Simulation summary

delafossite silver aluminum oxide (AgAlO2) [R-3m] was studied in GGA-PBEsol, where its standard entropy at 298.15 K equals 70.92 J/(mol K). Within r²SCAN, CaMg2Ga2N4 [Cm] is found to have a heat capacity at constant volume (50 K) of 18.0 J/(mol K), a heat capacity at constant volume (100 K) of 63.0 J/(mol K), a heat capacity at constant volume (200 K) of 132.3 J/(mol K), a heat capacity at constant volume (298 K) of 169.2 J/(mol K), a heat capacity at constant volume (600 K) of 207.9 J/(mol K) and a heat capacity at constant volume (1000 K) of 217.8 J/(mol K). Within PBEsol+DMFT, the (100) surface of WRhNi6 [I4/mmm] (3.6 Å film) is found to have a Sommerfeld constant of 66.848 mJ/(mol K²). Within r²SCAN, Co2Pd [I4/mmm] is found to have a formation energy relative to the convex hull of 54 meV atom⁻¹, a cohesive energy of the solid of 4.48 eV atom⁻¹, a DOS at the Fermi level of 0.67 per eV per atom, a bare Sommerfeld coefficient of 4.77 mJ/(mol K²) and a mass density of 9.87 g/cm³. Within r2SCAN+rVV10, Ti2CBr2 [R-3m] is found to have a formation energy relative to the convex hull of 0.0 meV atom⁻¹, a cohesive energy of the solid of 5.38 eV atom⁻¹, a DOS at the Fermi level of 0.24 per eV per atom, a bare Sommerfeld coefficient of 2.85 mJ/(mol K²) and a mass density of 5.16 g/cm³. Zn3In2Se6 [R3] was studied in r2SCAN+rVV10, where its heat capacity at constant volume (50 K) equals 102 J/(mol K), its heat capacity at constant volume (100 K) equals 189 J/(mol K), its heat capacity at constant volume (200 K) equals 248 J/(mol K), its heat capacity at constant volume (298 K) equals 262 J/(mol K), its heat capacity at constant volume (600 K) equals 271 J/(mol K) and its heat capacity at constant volume (1000 K) equals 273 J/(mol K). Within r²SCAN, Ba2CuO3 [Immm] is found to have a heat capacity at constant volume (50 K) of 33.6 J/(mol K), a heat capacity at constant volume (100 K) of 75.6 J/(mol K), a heat capacity at constant volume (200 K) of 117.0 J/(mol K), a heat capacity at constant volume (298 K) of 132.6 J/(mol K), a heat capacity at constant volume (600 K) of 145.2 J/(mol K) and a heat capacity at constant volume (1000 K) of 148.2 J/(mol K). LaTi2Ir3 [P4/mmm] was studied in PBEsol+DMFT, where its Sommerfeld constant equals 4.062 mJ/(mol K²). Within r²SCAN, SrInSn3 [Pnma] is found to have a formation energy relative to the convex hull of 116 meV atom⁻¹, a cohesive energy of the solid of 3.06 eV atom⁻¹, a DOS at the Fermi level of 0.50 per eV per atom, a bare Sommerfeld coefficient of 5.90 mJ/(mol K²), a mass density of 6.12 g/cm³ and a DFT+SOC formation energy of -0.265 eV atom⁻¹. Within r2SCAN+U, MgMnF4 [P21/c] is found to have a S_vib at 50 K of 7.2 J/(mol K), a S_vib at 100 K of 31.8 J/(mol K), a S_vib at 200 K of 88.2 J/(mol K), a S_vib at 298 K of 135.0 J/(mol K), a S_vib at 600 K of 230.4 J/(mol K) and a S_vib at 1000 K of 304.8 J/(mol K). Within r²SCAN, Y2TaIr3 [P63/mmc] is found to have a formation energy relative to the convex hull of 0.0 meV atom⁻¹, a cohesive energy of the solid of 7.17 eV atom⁻¹, a DOS at the Fermi level of 0.63 per eV per atom, a bare Sommerfeld coefficient of 8.88 mJ/(mol K²), a mass density of 13.83 g/cm³ and a DFT+SOC formation energy of -0.913 eV atom⁻¹. Within GGA-PBEsol, Ni3PdO4 [Fmmm] is found to have an average linear thermal expansion coefficient at room temperature of 5.442 ppm/°C, a heat-capacity-weighted average of the mode Grüneisen parameters at room temperature of 1.042, a C_p at room temperature of 150.64 J/(mol K) and a standard entropy at 298.15 K of 141.20 J/(mol K). La2CuGa4Al3 [P-4m2] was studied in r²SCAN, where its formation energy relative to the convex hull equals 57 meV atom⁻¹, its cohesive energy of the solid equals 3.92 eV atom⁻¹, its DOS at the Fermi level equals 0.23 per eV per atom, its bare Sommerfeld coefficient equals 5.3 mJ/(mol K²) and its mass density equals 5.85 g/cm³. Y2Fe2Al [P4/mbm] was studied in r²SCAN, where its formation energy relative to the convex hull equals 135 meV atom⁻¹, its cohesive energy of the solid equals 4.31 eV atom⁻¹, its DOS at the Fermi level equals 0.63 per eV per atom, its bare Sommerfeld coefficient equals 7.40 mJ/(mol K²) and its mass density equals 5.21 g/cm³. Within r²SCAN, CaMg6 [Pnma] is found to have a formation energy relative to the convex hull of 33 meV atom⁻¹, a cohesive energy of the solid of 1.79 eV atom⁻¹, a DOS at the Fermi level of 0.39 per eV per atom, a bare Sommerfeld coefficient of 6.37 mJ/(mol K²) and a mass density of 1.73 g/cm³. Nb2AuSn [I4/mmm] was studied in r²SCAN, where its formation energy relative to the convex hull equals 0.0 meV atom⁻¹, its cohesive energy of the solid equals 5.10 eV atom⁻¹, its DOS at the Fermi level equals 0.30 per eV per atom, its bare Sommerfeld coefficient equals 2.88 mJ/(mol K²), its mass density equals 11.4 g/cm³ and its DFT+SOC formation energy equals -0.230 eV atom⁻¹.